DFT results

At the r²SCAN level, Ti8Pt8Ge4Si3Sb (I-4m2) shows an average volume per atom of 17.6 Å³ per atom. At the HSE06 + spin-orbit coupling level, the GaN/In0.1875Al0.3125Ga0.5N heterojunction (substrate: GaN(0001)) shows a conduction band offset (In0.1875Al0.3125Ga0.5N relative to GaN) of -0.127 eV, a computed Eg(GaN) of 3.223 eV and a computed Eg(In0.1875Al0.3125Ga0.5N) of 3.080 eV. At the r²SCAN with HSE06 band edges level, Rb vacancy in RbSmMo2O8 (Pbcn) (in the growth that favours it most) (remark: further charges may be stable) shows a ΔEf(q = +1) with the Fermi energy at the VBM of 2.77 eV, a ΔEf(q = 0) with the Fermi energy at the VBM of 1.99 eV and a ΔEf(q = -1) with the Fermi energy at the VBM of 3.25 eV. According to r²SCAN, MnSc2ZrS6 (R3) has a B/G of 2.33, a longitudinal sound velocity vL of 6.20 km s⁻¹, a transverse speed of sound of 3.24 km s⁻¹, a Debye sound velocity vD of 3.62 km s⁻¹, a Debye temperature TD of 391 K and a glass limit of κ_lat of 0.93 W/(m K). At the r²SCAN level, an isolated Al impurity in Sc3S4 (C2/m) (remark: it replaces Sc) shows a solution energy referenced to the solute chemical potential at saturation of 0.62 eV and a solute relaxation volume of -4.2 Å³ per solute atom. According to r²SCAN, Ti3MoC3N (R3m) has a cell length a of 3.043 Å, a c-axis length of 29.91 Å, a mass density of 6.013 g/cm^3, an average nearest-neighbor distance ⟨dNN⟩ of 2.144 Å, a minimum first-shell distance around C of 2.122 Å and a longest center-to-vertex distance in the C coordination polyhedron of 2.170 Å. According to HSE06, TiNb5 (Cmmm) (at 2.5 GPa) has a computed band-gap energy of 0.00 eV. At the r²SCAN shifted to the HSE06 gap level, NaLi3MnH6 (R-3m) shows a real part of the refractive index at 589 nm with the electric field perpendicular to c of 1.84 and an index of refraction along c at a wavelength of 589 nm of 1.85. According to PBEsol+DMFT, Y6Rh5Cu (Cmmm) has a maximum PM-phase persistent d-shell moment of 0.082 μ_B, a maximum instantaneous local moment of a d shell of 1.184 μ_B and a m*/m_band of 1.063. According to PBEsol+DMFT, CuAs2O6 (P-1) has a maximum PM-phase persistent d-shell moment of 0.841 μ_B and a maximum instantaneous local moment of a d shell of 0.933 μ_B. According to r²SCAN, Hf4AlC2N (P63/mmc) has a Hf 5d contribution to N(EF) in states per eV per Hf atom of 0.57, an Al 3p contribution to N(EF) in states per eV per Al atom of 0.17, a C 2p contribution to N(EF) in states per eV per C atom of 0.089 and a N 2p contribution to N(EF) in states per eV per N atom of 0.16. According to r²SCAN+rVV10, RhF4 (P21/c) has an exfoliation energy (E_exf) of 18.0 meV/Å^2, an E_exf of 45 meV atom⁻¹, a monolayer ionization energy of 8.78 eV and a monolayer electron affinity of 8.60 eV. According to r²SCAN + spin-orbit coupling, holes in Ba2YGaTe5 (Cmc21) (remark: The undoped crystal's own electrons and holes change the coefficient by 10 μV/K or more up to 10¹⁸ per cm³ at 600 K and up to 10¹⁹ at 900 K, and the second set's often at heavier doping and lower temperature too. Those values, of which some even have their sign reversed, hang on the gap, and on giving electrons and holes the same relaxation time. r2SCAN usually makes a gap too narrow. HSE06 gives these bands a gap of 0.82 eV) has a Seebeck coefficient (1e+18 cm⁻³ doping, 900 K) of -97 uV/K, a Seebeck coefficient (1e+19 cm⁻³ doping, 900 K) of 298 uV/K, a Seebeck coefficient (1e+20 cm⁻³ doping, 900 K) of 224 uV/K and a Seebeck coefficient (1e+21 cm⁻³ doping, 900 K) of 73 uV/K. At the Meep, on r²SCAN level, PrPdGa (Pnma) shows a contrast of the reticle's dense line/space pattern of 94.6 % and a best focus (BF) difference between two pitches on the photomask of 10.5 nm. At the r²SCAN level, Zr4Ru7P6 (Im-3m) shows a per-atom electron population of the occupied Zr(4d) states of 3.0, a centre of gravity of the occupied Zr 4d states with respect to the Fermi energy of -3.42 eV, a per-atom electron population of the occupied Ru(4d) states of 7.3, a centre of gravity of the occupied Ru 4d states with respect to the Fermi energy of -2.97 eV, a per-atom electron population of the occupied P(3p) states of 3.5 and a centre of gravity of the occupied P 3p states with respect to the Fermi energy of -4.97 eV. At the r²SCAN+U level, Co4InO8 (C2/m) shows an E_f of -1.20 eV per atom. At the PBEsol level, Cs substituting for Ba (12-fold site) in Ba3SrNb2O9 (P-3m1) (1 in 9) shows a cell spin magnetic moment of 0.998 μ_B. According to r²SCAN, MgIn2IrO6 (R3) has a B/G of 2.39, a longitudinal sound velocity vL of 5.78 km s⁻¹, a transverse speed of sound of 2.99 km s⁻¹, a Debye sound velocity vD of 3.35 km s⁻¹, a Debye temperature TD of 441 K and a glass limit of κ_lat of 1.3 W/(m K). According to r²SCAN, Y2Ni4AuAs3 (P-4m2) has an E_f of -0.75 eV per atom. At the r²SCAN+U level, MnInO3 (P63cm) shows a net spin moment of 0.27 Bohr magnetons per atom. According to r²SCAN+rVV10, In4AsSe3 (I4/mmm) has a K0 of 66 GPa. At the r²SCAN+U level, MgFeAs2O7 (P21/c) shows a computed band-gap energy of 2.02 eV. According to r²SCAN+rVV10, Ag2PbRuBr8 (P2/m) has a per-atom electron population of the occupied Ag(4d) states of 9.9, a centre of gravity of the occupied Ag 4d states with respect to the Fermi energy of -2.66 eV, a per-atom electron population of the occupied Pb(6s) states of 2.0, a centre of gravity of the occupied Pb 6s states with respect to the Fermi energy of -7.24 eV, a per-atom electron population of the occupied Pb(6p) states of 1.4 and a per-atom electron population of the occupied Ru(4d) states of 6.7. According to r²SCAN, Sr2Au3 (Cmcm) has an intraband plasma frequency of 3.95 eV, a vF,rms of 6.46 ×10⁵ m/s, a bulk resistivity × electron mean free path of 21.8 ×10⁻¹⁶ Ω m², a lowest free-carrier plasma energy of 3.54 eV, a maximum plasma frequency of 4.36 eV and a ρ0λ along the best axis of 18.1 ×10⁻¹⁶ Ω m². According to HSE06 + spin-orbit coupling, the Si/Ge0.90625Si0.09375 heterojunction (substrate: Si0.25Ge0.75(110)) has a conduction band offset (Ge0.90625Si0.09375 relative to Si) of 0.460 eV, a valence band offset (Si relative to Ge0.90625Si0.09375) of -0.598 eV, a computed Eg(Si) of 0.909 eV and a computed Eg(Si0.09375Ge0.90625) of 0.771 eV. According to r²SCAN, Ni3Ga (P63/mmc) has a K0 of 201 GPa. At the r²SCAN level, ZrTiGa (P4/nmm) shows a mean Bader charge on zirconium atoms of 1.30 e, a mean Bader charge on titanium atoms of 0.64 e and a mean Bader charge on gallium atoms of -1.94 e. According to rev-vdW-DF2, ZrNbGe2Sb2 (P4mm) has an average volume per atom of 20.8 Å³ per atom. According to r²SCAN + spin-orbit coupling, holes in YCuMgSe3 (P21/m) (remark: The undoped crystal's own electrons and holes change the coefficient by 10 μV/K or more up to 10¹⁸ per cm³ at 900 K, and the second set's often at heavier doping and lower temperature too. Those values hang on the gap, and on giving electrons and holes the same relaxation time. r2SCAN usually makes a gap too narrow) has a Seebeck coefficient (1e+18 cm⁻³ doping, 300 K) of 577 uV/K, a Seebeck coefficient (1e+19 cm⁻³ doping, 300 K) of 380 uV/K, a Seebeck coefficient (1e+20 cm⁻³ doping, 300 K) of 187 uV/K and a Seebeck coefficient (1e+21 cm⁻³ doping, 300 K) of 21 uV/K. At the r²SCAN level, Na5V2N5 (C2/m) shows an average Bader volume per Na atom of 8.3 Å³, an average Bader volume per V atom of 8.4 Å³ and an average Bader volume per N atom of 18.2 Å³. According to r²SCAN, the ErSi–ZnSe(001) interface has an interfacial energy γ of -1.10 J/m². According to r²SCAN + spin-orbit coupling, PtP2 (Pnnm) has a valence-band spin splitting of 0.00 meV, a VB spin-splitting coefficient α of 0.00 eV Å, a magnitude of the conduction-band spin splitting of 0.00 meV and a conduction-band spin-splitting coefficient α of 0.00 eV Å.